cubic Ga4Si3P3N13 (P-43n) / first-order quasi-harmonic phonons in HSE06 (with r2SCAN's k-mesh correction) / mean linear thermal expansion at 300 K by HSE06: 2.5 10⁻⁶/K / mean linear thermal expansion from 300 to 1000 K by HSE06: 4.0 10⁻⁶/K / mean Grüneisen parameter at 300 K by HSE06: 0.66 / thermal pressure coefficient at 300 K by HSE06: 1.41 MPa/K / Reuss bulk modulus at 300 K by HSE06: 183.3 GPa / heat capacity at constant pressure at 300 K by HSE06: 334 J/(mol K)
tetragonal Ba-Ni-In compound BaNiIn6 (P4/mmm) / DFT-r2SCAN / energy above hull: 48 meV/atom / cohesive energy: 2.98 eV/atom / states at Fermi level: 0.32 per eV per atom / unenhanced Sommerfeld coefficient: 6.16 mJ/(mol K²) / density: 7.16 g/cm³
rhombohedral V3NiS6 (vanadium nickel sulfide) (R-3) / PBEsol+DMFT / electronic heat capacity coefficient γ: 58.09 mJ/(mol K²)
orthorhombic ordered ZrSn0.5Ge1.5 (Pmma) / r2SCAN, harmonic / ratio of the lowest phonon gap's upper edge to its lower (1 if there is no gap) by r2SCAN: 1 / zero-point energy by r2SCAN: 29.3 meV per atom / vibrational entropy at 298 K by r2SCAN: 101.4 J/(mol K)
Ba6PdPt2Ag (R3) / DFT-r2SCAN / energy above hull: 62 meV/atom / cohesive energy: 3.60 eV/atom / states at Fermi level: 0.65 per eV per atom / unenhanced Sommerfeld coefficient: 15.3 mJ/(mol K²) / density: 5.77 g/cm³ / formation energy with spin-orbit coupling: -0.511 eV/atom
AgGeF6 (P-1) / DFT-r2SCAN / isochoric heat capacity (50 K): 37.6 J/(mol K) / isochoric heat capacity (100 K): 80.0 J/(mol K) / isochoric heat capacity (200 K): 136.0 J/(mol K) / isochoric heat capacity (298 K): 163.2 J/(mol K) / isochoric heat capacity (600 K): 188.8 J/(mol K) / isochoric heat capacity (1000 K): 195.2 J/(mol K)
double perovskite La2CuIrO6 (P-1) / r2SCAN+U / energy above hull: 22 meV/atom / states at Fermi level: 0.06 per eV per atom / unenhanced Sommerfeld coefficient: 1.5 mJ/(mol K²) / density: 8.25 g/cm³ / formation energy with spin-orbit coupling: -2.393 eV/atom
tetragonal CaNiGe (calcium nickel germanide) (P4/nmm) / PBEsol+DMFT / electronic heat capacity coefficient γ: 6.294 mJ/(mol K²)
orthorhombic SrZnNiO3 (strontium zinc nickel oxide) (Pmc2_1) / PET-OMat, harmonic, on a structure that the potential relaxed and DFT didn't / ratio of the lowest phonon gap's upper edge to its lower (1 if there is no gap) by a learned potential: 1 / zero-point energy by a learned potential: 48.9 meV per atom / vibrational entropy at 298 K by a learned potential: 149.4 J/(mol K)
rhombohedral Mg-Hf compound MgHf (R-3m) / DFT-r2SCAN / energy above hull: 41 meV/atom / cohesive energy: 4.00 eV/atom / states at Fermi level: 0.54 per eV per atom / unenhanced Sommerfeld coefficient: 2.52 mJ/(mol K²) / density: 7.39 g/cm³ / formation energy with spin-orbit coupling: 0.032 eV/atom
orthorhombic TlNiPuS3 (thallium nickel plutonium sulfide) (Cmcm) / DFT-r2SCAN / energy above hull: 19 meV/atom / cohesive energy: 4.31 eV/atom / states at Fermi level: 0.27 per eV per atom / unenhanced Sommerfeld coefficient: 3.84 mJ/(mol K²) / density: 7.05 g/cm³ / formation energy with spin-orbit coupling: -1.147 eV/atom
trigonal KAg2FeV2O8 (P-3) / r2SCAN+U / isochoric heat capacity (50 K): 77 J/(mol K) / isochoric heat capacity (100 K): 151 J/(mol K) / isochoric heat capacity (200 K): 234 J/(mol K) / isochoric heat capacity (298 K): 276 J/(mol K) / isochoric heat capacity (600 K): 323 J/(mol K) / isochoric heat capacity (1000 K): 339 J/(mol K)
tetragonal V-Co-Ga compound VCoGa2 (P4/mmm) / DFT-r2SCAN / energy above hull: 113 meV/atom / cohesive energy: 3.96 eV/atom / states at Fermi level: 0.41 per eV per atom / unenhanced Sommerfeld coefficient: 3.92 mJ/(mol K²) / density: 8.11 g/cm³
tetragonal MnFeSe2 (manganese iron selenide) (P-4m2) / r2SCAN+rVV10 / isochoric heat capacity (50 K): 30.8 J/(mol K) / isochoric heat capacity (100 K): 63.6 J/(mol K) / isochoric heat capacity (200 K): 87.6 J/(mol K) / isochoric heat capacity (298 K): 94.0 J/(mol K) / isochoric heat capacity (600 K): 98.4 J/(mol K) / isochoric heat capacity (1000 K): 99.2 J/(mol K)
rhombohedral Zn2N (zinc nitride) (R-3m) / PET-MAD, harmonic, at constant volume, on a structure that the potential relaxed and DFT didn't / harmonic heat capacity at 298 K by a learned potential: 63.3 J/(mol K)
orthorhombic Zr-Cu-Sn compound Zr2Cu2Sn (Cmmm) / DFT-r2SCAN / energy above hull: 65 meV/atom / cohesive energy: 4.84 eV/atom / states at Fermi level: 0.74 per eV per atom / unenhanced Sommerfeld coefficient: 8.70 mJ/(mol K²) / density: 7.92 g/cm³ / formation energy with spin-orbit coupling: -0.354 eV/atom
PrNiC2 (Amm2) / DFT-r2SCAN / energy above hull: 0.0 meV/atom / states at Fermi level: 0.41 per eV per atom / unenhanced Sommerfeld coefficient: 3.88 mJ/(mol K²) / density: 6.87 g/cm³
monoclinic Fe2O3 (iron oxide) (C2/m) / a learned potential, harmonic, on a structure that the potential relaxed and DFT didn't / ratio of the lowest phonon gap's upper edge to its lower (1 if there is no gap) by a learned potential: 1.05 / zero-point energy by a learned potential: 68.0 meV per atom / vibrational entropy at 298 K by a learned potential: 93.0 J/(mol K); vs measured: Fe2O3 (R-3c): standard entropy = 87 J/(mol K) (298 K)
rhombohedral Pd-Cu compound Pd4Cu3 (R-3m) / DFT-r2SCAN / energy above hull: 94 meV/atom / cohesive energy: 4.02 eV/atom / states at Fermi level: 0.74 per eV per atom / unenhanced Sommerfeld coefficient: 12.18 mJ/(mol K²) / density: 10.67 g/cm³
monoclinic Nb-Ni-Ru compound Nb6NiRu5 (C2/m) / DFT-r2SCAN / energy above hull: 67 meV/atom / cohesive energy: 6.46 eV/atom / states at Fermi level: 0.72 per eV per atom / unenhanced Sommerfeld coefficient: 20.5 mJ/(mol K²) / density: 10.01 g/cm³
perovskite YTiO3 / r2SCAN+U / isochoric heat capacity (50 K): 11.0 J/(mol K) / isochoric heat capacity (100 K): 36.5 J/(mol K) / isochoric heat capacity (200 K): 78.0 J/(mol K) / isochoric heat capacity (298 K): 98.5 J/(mol K) / isochoric heat capacity (600 K): 117.0 J/(mol K) / isochoric heat capacity (1000 K): 122.0 J/(mol K)
orthorhombic Sc2S3 (scandium sulfide) (Pnma) / DFT-r2SCAN / isochoric heat capacity (50 K): 21.5 J/(mol K) / isochoric heat capacity (100 K): 61.0 J/(mol K) / isochoric heat capacity (200 K): 100.0 J/(mol K) / isochoric heat capacity (298 K): 112.5 J/(mol K) / isochoric heat capacity (600 K): 121.5 J/(mol K) / isochoric heat capacity (1000 K): 123.5 J/(mol K)
Ba2Co3Rh3Pb4 (P6/mmm), 2 + 2 superlattice / PBEsol+DMFT / electronic heat capacity coefficient γ: 102.95 mJ/(mol K²)
orthorhombic Ru-Pt-Ag compound Ru2PtAg (Pmmm) / DFT-PBEsol / lowest optical phonon at the zone centre (negative if imaginary): 108.2 cm⁻¹ / mean linear thermal expansion coefficient at 300 K: 9.118 10⁻⁶/K / mean Grüneisen parameter at 300 K: 2.269 / heat capacity at constant pressure at 300 K: 100.40 J/(mol K) / entropy at 298.15 K: 142.32 J/(mol K)
hexagonal Mg-Ag-Al compound Mg6AgAl2 (P-62m) / DFT-r2SCAN / energy above hull: 24 meV/atom / cohesive energy: 2.30 eV/atom / states at Fermi level: 0.38 per eV per atom / unenhanced Sommerfeld coefficient: 8.10 mJ/(mol K²) / density: 2.83 g/cm³
Zr3Pt2In3 (P-62m) / DFT-r2SCAN / energy above hull: 16 meV/atom / cohesive energy: 5.25 eV/atom / states at Fermi level: 0.49 per eV per atom / unenhanced Sommerfeld coefficient: 9.28 mJ/(mol K²) / density: 10.17 g/cm³ / formation energy with spin-orbit coupling: -0.795 eV/atom
orthorhombic Zr-Nb compound Zr3Nb (Cmcm) / DFT-r2SCAN / energy above hull: 85 meV/atom / cohesive energy: 5.79 eV/atom / states at Fermi level: 1.09 per eV per atom / unenhanced Sommerfeld coefficient: 10.24 mJ/(mol K²) / density: 6.92 g/cm³; vs measured: Nb0.25Zr0.75 (alloy, Im-3m): Sommerfeld coefficient = 6.7 mJ/(mol K²) (polycrystal, arc-melted, annealed at 1000 C)
tetragonal Y-Ir-Ag compound Y2IrAg (P4/mmm) / DFT-r2SCAN / energy above hull: 22 meV/atom / cohesive energy: 5.18 eV/atom / states at Fermi level: 0.59 per eV per atom / unenhanced Sommerfeld coefficient: 5.60 mJ/(mol K²) / density: 9.06 g/cm³ / formation energy with spin-orbit coupling: -0.611 eV/atom
orthorhombic V-W compound V2W (Fmmm) / a learned potential, harmonic, at constant volume, without any electrons' part, on a structure that the potential relaxed and DFT didn't / harmonic heat capacity at 298 K by a learned potential: 69.0 J/(mol K)
TiIr4Zn2Sn (P4/mmm) / DFT-r2SCAN / energy above hull: 60 meV/atom / cohesive energy: 5.41 eV/atom / states at Fermi level: 0.24 per eV per atom / unenhanced Sommerfeld coefficient: 4.48 mJ/(mol K²) / density: 15.09 g/cm³ / formation energy with spin-orbit coupling: -0.458 eV/atom
TiGeSb (P4/nmm) / DFT-r2SCAN / isochoric heat capacity (50 K): 18.9 J/(mol K) / isochoric heat capacity (100 K): 46.2 J/(mol K) / isochoric heat capacity (200 K): 65.4 J/(mol K) / isochoric heat capacity (298 K): 70.2 J/(mol K) / isochoric heat capacity (600 K): 73.8 J/(mol K) / isochoric heat capacity (1000 K): 74.4 J/(mol K)
tetragonal Ta-Rh-Al compound TaRh3Al2 (P4/mmm) / DFT-r2SCAN / energy above hull: 0.0 meV/atom / cohesive energy: 6.22 eV/atom / states at Fermi level: 0.29 per eV per atom / unenhanced Sommerfeld coefficient: 4.14 mJ/(mol K²) / density: 10.76 g/cm³ / formation energy with spin-orbit coupling: -0.969 eV/atom